Simulation summary

trigonal Y3AsP2 [P-3m1] | r²SCAN | N_4d(EF) of Y in states/(eV·Y atom) 0.077 | N_4s(EF) of As in states/(eV·As atom) 0.00 | N_4p(EF) of As in states/(eV·As atom) 0.085 | N_3p(EF) of P in states/(eV·P atom) 0.065
orthorhombic CuSrBaSi3 [Fmmm] | r²SCAN | N_5d(EF) of Ba in states/(eV·Ba atom) 0.28 | N_4d(EF) of Sr in states/(eV·Sr atom) 0.13 | N_3d(EF) of Cu in states/(eV·Cu atom) 0.024 | N_3p(EF) of Si in states/(eV·Si atom) 0.12
HfFe2P2 [I4/mmm] | r²SCAN | N_5d(EF) of Hf in states/(eV·Hf atom) 0.48 | N_3d(EF) of Fe in states/(eV·Fe atom) 0.58 | N_3p(EF) of P in states/(eV·P atom) 0.075
tetragonal SnAuNb2 [I4/mmm] | r²SCAN | N_4d(EF) of Nb in states/(eV·Nb atom) 0.46 | N_5d(EF) of Au in states/(eV·Au atom) 0.090 | N_5s(EF) of Sn in states/(eV·Sn atom) 0.013 | N_5p(EF) of Sn in states/(eV·Sn atom) 0.13
Ti3Fe5P4 [Pm] | r²SCAN | N_3d(EF) of Ti in states/(eV·Ti atom) 0.45 | N_3d(EF) of Fe in states/(eV·Fe atom) 0.64 | N_3p(EF) of P in states/(eV·P atom) 0.059
Sr8MgCu2 [C2/m] | r²SCAN | N_4d(EF) of Sr in states/(eV·Sr atom) 0.88 | N_3d(EF) of Cu in states/(eV·Cu atom) 0.051
Rh2FeAl [Fm-3m] | r²SCAN | N_4d(EF) of Rh in states/(eV·Rh atom) 0.95 | N_3d(EF) of Fe in states/(eV·Fe atom) 1.58 | N_3p(EF) of Al in states/(eV·Al atom) 0.18
orthorhombic AuMn2Ge2 [Pmma] | r²SCAN | N_3d(EF) of Mn in states/(eV·Mn atom) 0.44 | N_5d(EF) of Au in states/(eV·Au atom) 0.094 | N_4s(EF) of Ge in states/(eV·Ge atom) 0.046 | N_4p(EF) of Ge in states/(eV·Ge atom) 0.30